Crystal & Space group & System & Theory & Result \\
\hline
hexagonal Hf$_{6}$PdSn$_{2}$ & P-62m & - & r2SCAN & distance to the convex hull 0.0 meV per atom; E$_{coh}$ 5.85 eV atom⁻¹; D(E$_{F}$) 0.61 per eV per atom; unrenormalised electronic heat capacity coefficient 12.96 mJ/(mol K²); crystal density 12.31 g/cc; formation energy per atom including spin-orbit coupling -0.432 eV atom⁻¹ \\
CrP4 & C2/c & - & r2SCAN & distance to the convex hull 19 meV per atom; E$_{coh}$ 3.71 eV atom⁻¹; D(E$_{F}$) 0.19 per eV per atom; unrenormalised electronic heat capacity coefficient 2.25 mJ/(mol K²); crystal density 3.73 g/cc \\
tetragonal YNiBN & P4/nmm & - & r2SCAN & distance to the convex hull 0.0 meV per atom; E$_{coh}$ 6.15 eV atom⁻¹; D(E$_{F}$) 0.33 per eV per atom; unrenormalised electronic heat capacity coefficient 3.12 mJ/(mol K²); crystal density 6.31 g/cc \\
monoclinic MnFe$_{3}$N$_{4}$ & Pc & - & PBEsol+DMFT & Sommerfeld parameter γ 23.128 mJ/(mol K²) \\
IrCo2AgAl4 & R-3m & - & PBEsol+DMFT & Sommerfeld parameter γ 20.472 mJ/(mol K²) \\
FeCo5Ni2 & I4/mmm & - & r2SCAN & distance to the convex hull 79 meV per atom; E$_{coh}$ 4.69 eV atom⁻¹; D(E$_{F}$) 0.95 per eV per atom; unrenormalised electronic heat capacity coefficient 17.92 mJ/(mol K²); crystal density 8.96 g/cc \\
Ti3Cr3Si5 & C2/m & - & r2SCAN & distance to the convex hull 19 meV per atom; E$_{coh}$ 4.90 eV atom⁻¹; D(E$_{F}$) 0.53 per eV per atom; unrenormalised electronic heat capacity coefficient 13.8 mJ/(mol K²); crystal density 5.02 g/cc \\
orthorhombic AgCuSbS$_{4}$ & Imma & - & r2SCAN & distance to the convex hull 78 meV per atom; E$_{coh}$ 3.18 eV atom⁻¹; D(E$_{F}$) 0.11 per eV per atom; unrenormalised electronic heat capacity coefficient 1.75 mJ/(mol K²); crystal density 4.82 g/cc; formation energy per atom including spin-orbit coupling -0.154 eV atom⁻¹ \\
orthorhombic Y$_{2}$Ni$_{5}$Si$_{4}$ & Fmmm & - & r2SCAN & distance to the convex hull 103 meV per atom; E$_{coh}$ 5.28 eV atom⁻¹; D(E$_{F}$) 0.62 per eV per atom; unrenormalised electronic heat capacity coefficient 16.2 mJ/(mol K²); crystal density 6.03 g/cc \\
hexagonal Ti$_{4}$AuSnC$_{2}$ & P-6m2 & at the lattice parameters of V$_{4}$AuSnC$_{2}$ & PBEsol+DMFT & Sommerfeld parameter γ 15.072 mJ/(mol K²) \\
rhombohedral ZrTi$_{3}$Fe$_{2}$Al$_{6}$ & R3m & - & PBEsol+DMFT & Sommerfeld parameter γ 56.16 mJ/(mol K²) \\
tetragonal Y$_{2}$FeIn & P4/mmm & - & r2SCAN & distance to the convex hull 168 meV per atom; E$_{coh}$ 4.04 eV atom⁻¹; D(E$_{F}$) 0.69 per eV per atom; unrenormalised electronic heat capacity coefficient 6.48 mJ/(mol K²); crystal density 6.03 g/cc \\